When Zr2MoGe2Si4 [C222, orthorhombic] is calculated with DFT (PBEsol), the unit cell volume is 281.6 Å³, the number of formula units Z is 2 and the volume per atom is 15.64 Å³. When the Mo-Pt-Ni compound MoPtNi2 [I-4m2, tetragonal] is calculated with EAM (force field), the cell volume is 103.0 Å³ and the number of atoms in the cell is 8. We ran DFT (PBEsol) on the Y-Zr-In-Ga compound YZrInGa [F-43m, cubic] and found that its volume of the unit cell (16 atoms) is 348.7 Å³ and its volume per atom is 21.79 Å³. When the cesium cobalt fluoride Cs3Co2F9 [C2/c, monoclinic] is calculated with r2SCAN+U, the unit cell volume is 1010 Å³ and the number of formula units Z is 4.